1. Cmce BaSiN2(010) on Fm-3m KCl(110): r2SCAN+rVV10 with HSE06 band edges barrier height for holes going from the film to the substrate 4.40 eV, barrier height for electrons going from the substrate to the film 1.94 eV